r²SCAN gives intermetallic MgRuSn₄ (#140) a mean imaginary dielectric constant ε₂ due to interband transitions at wavelengths of 800 to 2500 nm of 26.
r2SCAN+U predicts that K₂MnCl₄F₂ (#12) has a principal EFG component Vzz at the F site of 13.1 ×10²¹ V/m² and a η of the EFG at F of 0.02.
r²SCAN predicts that K3DyHo2O6 (C2/m) has an electron effective mass mn* (density of states) of 1.5 m0, an effective DOS Nc (T = 300 K) of 4.5e+19 cm⁻³ and a splitting between the lowest and second-lowest conduction bands of 0.76 eV.
r²SCAN predicts that the lithium silver nickel oxide LiAg₂NiO₃ (#1) has a magnetic moment per atom of 0.14 μB per atom.
r²SCAN gives intermetallic Ti₂IrPd (#225) a density of states at the Fermi energy of 0.88 per eV per atom.
r2SCAN, with independent particles gives the calcium iron silicide CaFe₂Si₂ (#139) (gap: HSE06, wavelength: 193, period: 100, width: 30, height: 150) a n (film, λ = 193 nm) of 1.81 and a thin-film extinction coefficient (k) at λ = 193 nm of 1.56.
r2SCAN with HSE06 band edges gives a S_P center in calcium gallium phosphide CaGa₂P₂ (#194) a zero-phonon line for hole capture in charge state 0 of 0.57 eV, a structural relaxation energy after a defect of charge 0 captures a hole of 0.12 eV, an emission peak energy for radiative hole capture in charge state 0 of 0.46 eV and an emission FWHM at 300 K for hole capture in charge state 0 of 0.18 eV.
r²SCAN predicts that MnP-type WP (Pnma) has a C_abs/V of a small sphere in water (400–700 nm) of 11 μm²/μm³ and a C_abs/V of a small sphere in water (700–1350 nm) of 4.3 μm²/μm³.
HSE06+D3 predicts that the manganese titanium telluride MnTiTe₂ (#14) has a D_calc of 6.07 g cm⁻³.
r2SCAN+rVV10 gives the TiRe(100)/Mo₂N(001) interface a work of separation of 6.76 J m-2, a minimum distance across the interface d_min of 2.04 Å and a contact potential across the interface of 0.999 eV.
r²SCAN predicts that intermetallic CaInSn₄ (#65) has a 5s-projected electron count per In site in the occupied bands of 1.5, a mean energy of the filled indium 5s states measured from the Fermi level of -4.76 eV, a 5p-projected electron count per In site in the occupied bands of 1.9, a mean energy of the filled indium 5p states measured from the Fermi level of -3.29 eV, a 5s-projected electron count per Sn site in the occupied bands of 1.6 and a mean energy of the filled tin 5s states measured from the Fermi level of -6.78 eV.
r²SCAN gives intermetallic V₄W₃Mo₄ (#12) a bulk modulus K of 259 GPa.
r2SCAN+rVV10 predicts that glassy Sb₁₃Se₄₈Te₃₉ (remark: a learned potential made the glass; this method failed its lab check; its conductivities tend to be low) has a κAF(300 K) of 0.151 W/m·K and a thermal diffusivity coefficient at 300 K of 0.122 mm²/s.
HSE predicts that Cl on O's site in SrGa2O4 (P21) (site 2a at 0.34 0.49 0.35) has an E(-1/+1) - E_VBM of 4.16 eV and an E_CBM - E(-1/+1) of 0.65 eV.
r2SCAN+rVV10 predicts that the hexagonal C(0001)/PbTi₃O₇(001) interface has a minimum distance across the interface d_min of 3.06 Å and an interfacial dipole of -0.20 eV.
HSE06 with r2SCAN's spin-orbit shift predicts that the PtSe₂/SnSe₂ vdW heterojunction has a computed band gap Eg of the bottom layer of 1.452 eV and a computed band gap Eg of the top layer of 1.741 eV.
r2SCAN+rVV10 predicts that K3Pm2DyS6 (C2/m) (remark: 4f levels left out) has an energy above the convex hull of 2 meV atom⁻¹ and a D_calc of 3.98 g cm⁻³.
r²SCAN gives Sc2HfPd (P4/mmm) a bulk modulus K of 93 GPa.
HSE gives ThMgAsN (#166) a computed bandgap energy of 0.50 eV.
r²SCAN predicts that Hf₂GeN (#194) has a cell volume per atom of 15.2 Å3/atom.
PBEsol+DMFT at 600 K with a fixed double counting, paramagnetic predicts that V2Cu3Sb4 (P63/mmc) has a DMFT spectral gap in the paramagnetic state of 0.0 eV, a DMFT mass renormalization of 1.40, a Sommerfeld constant per formula unit calculated within DMFT of 16.5 mJ/(mol K²), an equal-time local moment from DMFT of 2.013 μ_B and a DMFT persistent local moment of 0.52 μ_B.
HSE gives the thallium lanthanum cerium selenide Tl₃LaCe₂Se₆ (#12) a computed smallest direct gap of 2.56 eV.
r²SCAN gives Mn2Pd9Cu (P4/mmm) an average QTAIM charge of Mn of 0.98 e, an average QTAIM charge of Pd of -0.25 e and an average QTAIM charge of Cu of 0.31 e.
GGA-PBEsol predicts that the cadmium manganese telluride CdMnTe₂ (#25) (at the lattice parameters of CdZnTe₂) has a min. optical phonon freq. at Γ (imag. as negative) of 22.64 cm⁻¹.
r2SCAN shifted to the HSE06 gap gives the lead lutetium copper sulfide PbLuCuS₃ (#63) a zero-frequency electronic refractive index of 2.86, a high-frequency dielectric constant of 8.20, an index of refraction at 589 nm of 3.13, an optical anisotropy Δn in the long-wavelength limit of 0.102, a birefringence (λ = 589 nm) of 0.121 and a direct absorption edge (α = 1 μm⁻¹) of 2.69 eV.
PET-OMat-S (machine-learned potential) gives NbV₃CN₃ (#156) a cell volume per atom of 9.5 Å3/atom.
HSE gives a B_Mg-Ga_Mg pair in magnesium oxide a complex binding energy (Fermi level at the valence band maximum, isolated defects minus complex) of 0.02 eV, a complex binding energy (Fermi level in the middle of the gap, isolated defects minus complex) of 0.02 eV and a complex binding energy (neutral pair from neutral constituents, isolated defects minus complex) of 1.44 eV.
vdW-DF2 gives platinum diselenide (#164) an E_form of -0.36 eV atom⁻¹.
r2SCAN+rVV10 with HSE06 band edges predicts that AgGaS₂(101)/InP(110), fit 2 has a band offset VBM(film) − VBM(substrate) of -0.226 eV and a band offset CBM(film) − CBM(substrate) of 0.663 eV.
HSEsol predicts that the thallium mercury sulfide Tl₂Hg₃S₄ (#15) has an E_form of -0.29 eV atom⁻¹.
r²SCAN predicts that the nickel gold fluoride NiAuF (#31) has a principal EFG component Vzz at the Ni site of 5.09 ×10²¹ V/m², a η of the EFG at Ni of 0.51, a modulus of the nickel nuclear quadrupole coupling e²Qq/h of 19.9 MHz, a highest nuclear quadrupole resonance frequency of nickel of 10.4 MHz, a principal EFG component Vzz at the F site of -9.26 ×10²¹ V/m² and a η of the EFG at F of 0.98.
r²SCAN gives MgFeGa (P4/nmm) a reflectivity (450 nm) of 48 %, a reflectivity (550 nm) of 51 %, a reflectivity (633 nm) of 57 % and a reflectivity (650 nm) of 57 %.